{"compound": "ordered SrZnGe0.5Sn0.5", "space_group": "P-6m2", "method": "PET-OMat-S (machine-learned potential)", "remark": "without LO-TO splitting", "top zone-centre optical mode [1/cm]": 202}
{"compound": "CsCoS2", "space_group": "R3m", "system": "on the lattice of CsIrS2", "method": "PBEsol+DMFT", "calculated band-gap energy [eV]": 0.5}
{"compound": "Pt2V3Ti3", "space_group": "Pmm2", "method": "r²SCAN", "remark": "metallic, and in good metals electrons carry most of the heat", "bulk-to-shear modulus ratio": 1.89, "vl [km/s]": 5.73, "speed of sound (transverse waves) [km/s]": 3.19, "average sound velocity [km/s]": 3.55, "characteristic Debye temperature Θ [K]": 431, "glass limit of κ_lat [W/m-K]": 1.1}
{"compound": "SnZrO4", "space_group": "Cmmm", "method": "PET-OMAD-S (machine-learned potential)", "lowest Γ-point phonon frequency excluding acoustic modes (imaginary reported as negative) [1/cm]": 21.66}
{"compound": "CaV4O6", "space_group": "Cmcm", "system": "(130) surface, ending in half a plane of CaO over O", "method": "r²SCAN", "outward shift δz of outer O atoms with respect to mid-slab [Å]": 0.00, "outward shift δz of outer Ca atoms with respect to mid-slab [Å]": -0.09}
{"compound": "Sr2Cu2ZnO2Se2", "space_group": "I4/mmm", "method": "r²SCAN", "specific heat at constant volume at 298 K [J/g·K]": 0.372}
{"compound": "YPd2Bi", "space_group": "Fm-3m", "method": "HSE06 with spin–orbit coupling", "Seebeck coefficient at zero doping and T = 300 K [μV/K]": 6, "Seebeck coefficient at zero doping and T = 600 K [μV/K]": 10, "Seebeck coefficient at zero doping and T = 900 K [μV/K]": 12}
{"compound": "NiCuP2O7", "space_group": "C2", "method": "r2SCAN+U and HSE06", "highest thickness-shear piezoelectric coupling K² [%]": 20.5, "largest effective e31 of a substrate-clamped film [C m⁻²]": 2.46, "maximum thin-film energy harvesting figure of merit [GPa]": 34.6}